DFT results

According to vdW-DF-C09, CdAg3 intermetallic (Pm-3m) has a cell volume (Z = 1) of 69.70 Å³.

According to PET-OMat-S (machine-learned potential), LaYRu2CSi2 (Cm) has a unit cell volume of 250.2 Å³ and a number of atoms in the cell of 14.

At the DFT (PBEsol) level, MAB phase Mo2AlB2 shows a unit cell volume (Z = 2) of 109.4 Å³.

According to r2SCAN+rVV10, Pb2SnF6 (lead tin fluoride) (Pcc2) has a volume of the conventional unit cell (Z = 4) of 594.0 Å³.

According to DFT (PBEsol), Mo3Nb7 (C2/m) has a conventional cell volume (Z = 2) of 334.4 Å³.

At the DFT (PBEsol) level, MgCd7Ga (Fmm2) shows a cell volume of 739.0 Å³ and a number of formula units Z of 4.

At the PET-OMAD-S+D3(BJ) (machine-learned potential) level, LiSn2I5 (lithium tin iodide) (C2) shows a volume of the unit cell of 550.7 Å³, a number of formula units Z of 2 and a volume per atom of 34.42 Å³.

At the DFT (PBEsol) level, Ni6ZnGa8 intermetallic (R-3) shows a conventional cell volume (hexagonal axes, 45 atoms) of 605.9 Å³ and a volume per atom of 13.46 Å³.